r2SCAN run on cubic NpB₃H₁₂ (No. 226) finished: average electron effective mass = 15.00 m0
r2SCAN+rVV10 run on triclinic CuC₃N₃H₄Cl (No. 2) finished: average electron effective mass = 2.90 m0